Ba5Bi2OS in P4/mmm by PBEsol -> bulk modulus 37 GPa